Calculated properties

Zr3N2 [R-3c] by r2SCAN => unit-cell volume (hexagonal axes, Z = 6) 433.8 Å³
SrCaCo4Al4N8 [P1] by SevenNet-0 (machine-learned potential) => unit-cell volume (18 atoms) 205.8 Å³
GePb3C3Sn [Cm] by r2SCAN+SOC => unit-cell volume (16 atoms) 330.9 Å³, volume per atom 20.68 Å³
Bi3Te4 [C2/m] by rev-vdW-DF2 => unit-cell volume (14 atoms) 483.5 Å³, volume per atom 34.53 Å³
SrCaZr3O8 [Cm] by r2SCAN+rVV10 => unit-cell volume 382.0 Å³, number of formula units Z 2
K2Ti4O9 [C2/m] by r2SCAN => unit-cell volume (60 atoms) 797.4 Å³
V6CrMo3Al2 [I4mm] by PBEsol => unit-cell volume (Z = 2) 329.8 Å³
MnFe2Pt2Pd5 [P4/mmm] by MACE-MPA-0 (machine-learned potential) => unit-cell volume 148.1 Å³, number of formula units Z 1
SrZrGe2O7 [C2] by r2SCAN => unit-cell volume 306.7 Å³, number of atoms in the cell 22
Rb2LuCl5 [Fddd] by PBE => unit-cell volume 2602 Å³, number of formula units Z 8, volume per atom 40.66 Å³
Fe2Ni2Al [R-3m] by r2SCAN+rVV10 => unit-cell volume (hexagonal axes) 172.7 Å³, number of atoms in the cell 15
V2Ti4C3N3 [P3m1] by r2SCAN => unit-cell volume 117.0 Å³, number of formula units Z 1
SrNb2O6 [Pmma] by PBEsol => unit-cell volume 241.1 Å³, number of atoms in the cell 18
In5N3P2 [R3m] by r2SCAN => unit-cell volume (hexagonal axes, 30 atoms) 578.0 Å³
CsTlCl3 [Fm-3m] by LDA => unit-cell volume (Z = 8) 1275 Å³
Ta3Al5 [Pmmm] by PET-OMAD-S (machine-learned potential) => unit-cell volume 127.7 Å³, number of formula units Z 1
Ru2CoNi4 [Imm2] by MACE-MPA-0 (machine-learned potential) => unit-cell volume 166.3 Å³, number of atoms in the cell 14, volume per atom 11.88 Å³
Sc2Ru12P7 [P-6] by r2SCAN => unit-cell volume (Z = 1) 290.4 Å³
Bi2InNbO7 [Imma] by HSE06 => unit-cell volume 600.6 Å³, number of atoms in the cell 44, volume per atom 13.65 Å³
BeLa2P2Te [P-6m2] by PET-OMat-S (machine-learned potential) => unit-cell volume (6 atoms) 192.7 Å³
BaCu2ZrSe4 [P2/c] by r2SCAN => unit-cell volume (Z = 2) 450.2 Å³
RbCu2VS4 [Ama2] by r2SCAN+rVV10+SOC => unit-cell volume (Z = 4) 708.4 Å³
Cd2Zn2S3Se [Pm] by LDA => unit-cell volume (8 atoms) 176.1 Å³
Y3Ga4Si2 [C2/m] by r2SCAN => unit-cell volume 359.3 Å³, number of atoms in the cell 18